Calculated properties

| crystal | symmetry | case | functional | average volume per atom [A^3/atom] |
|---|---|---|---|---|
| ordered In₀.₅Ga₀.₅N | P3m1 | (0001) plane strained biaxially by -1% | GFN1-xTB (tight binding) | 14.8 |
| Ti₄Ag₃O | P3̄m1 | - | DFT (r2SCAN) | 15.4 |